First-principles data

NiCu8Al3 (C2, monoclinic), Li-for-Cu substitution (Li_Cu) (site 5 of 5), 1 in 32
functional: r2SCAN+SOC
near-Fermi-level density of states (DOS, window half-width ≈ 0.4 eV): 0.337 states/eV per atom

niobium(II) oxide (I-4m2, tetragonal)
functional: PBEsol+DMFT
largest paramagnetic-state d-shell local moment at long times: 0.128 μB
maximum equal-time d-shell moment: 1.598 μB
mass enhancement factor: 1.118

tetragonal AgAuF4 (100)/tetragonal Cu2CdSnS4 (001)
functional: r2SCAN+rVV10
work of separation (WoS): 0.404 J m⁻²
shortest interatomic distance across the interface: 2.16 angstrom
interfacial dipole: 1.14 eV

K2ZrTeS2 (Cmcm, orthorhombic)
functional: r2SCAN+rVV10
centre of gravity of the occupied Te 5p states with respect to the top of the valence band: -1.27 eV
S 3p orbital occupancy per atom: 4.9
centre of gravity of the occupied S 3p states with respect to the top of the valence band: -2.60 eV

YBe3P3 (R-3)
functional: r2SCAN shifted to the HSE06 gap
refractive index at 589 nm (E ⊥ c): 3.81
n (E ∥ c, λ = 589 nm): 4.51

Ag4MgCd8In3Se15I (Pm)
functional: HSEsol
formation energy per atom: -0.65 eV/atom

Fm-3m Al(111) on I4/mmm CaO2(001)
functional: r2SCAN+rVV10 with HSE06 band edges
remark: this method failed a lab check: a barrier's change between two metals on one substrate
electron barrier height: 1.95 eV
hole barrier height: 3.16 eV

Mg6CdZnO8 (P4/mmm)
functional: r²SCAN
calculated band gap: 2.07 eV

rock-salt calcium monosulfide
functional: revTPSS
formation energy per atom: -2.28 eV/atom
experiment: formation enthalpy = -113.8 kcal/mol, or -2.467 eV/atom (298 K)

Cs2SrPbSb2 (Ibam, orthorhombic)
functional: r2SCAN+rVV10
shortest Pb–Sb bond length: 3.26 angstrom
shortest Sr–Sb bond length: 3.30 angstrom
shortest Cs–Sb bond length: 3.89 angstrom

C16H6Cl2N4 (P21/c, monoclinic)
functional: r2SCAN+D3(BJ)
lattice constant a: 3.735 angstrom
b lattice parameter: 19.19 angstrom
unit-cell edge length c: 8.973 angstrom
ρ_calc: 1.724 g cm⁻³
average nearest-neighbor distance: 1.253 angstrom
conventional unit-cell parameter β: 103.1 °

CuNi2Se4 (Fd-3m, cubic)
functional: r²SCAN
3d-projected local density of states at the Fermi level per eV per copper atom: 0.26
3d-projected local density of states at the Fermi level per eV per nickel atom: 0.36
4p-projected local density of states at the Fermi level per eV per selenium atom: 0.52

C14 HfFe2 (P63/mmc)
functional: r²SCAN
ρ_calc: 11.06 g cm⁻³
energy above the convex hull of competing phases: 12 meV atom⁻¹
E_coh per atom: 5.47 eV/atom
density of states at the Fermi energy: 0.52 per eV per atom

BaPdSn2Ge (I4mm, tetragonal)
functional: r²SCAN
5d-projected local density of states at the Fermi level per eV per barium atom: 0.23
4d-projected local density of states at the Fermi level per eV per palladium atom: 0.17
5s-projected local density of states at the Fermi level per eV per tin atom: 0.055
5p-projected local density of states at the Fermi level per eV per tin atom: 0.31
4s-projected local density of states at the Fermi level per eV per germanium atom: 0.029
4p-projected local density of states at the Fermi level per eV per germanium atom: 0.36

MnPt4Co5 (P4/m, tetragonal)
functional: PBEsol+DMFT
calculated band gap: 0.00 eV

ZrTi2 (P6/mmm, hexagonal)
functional: DFT-LDA
volume: 18.0 Å^3/atom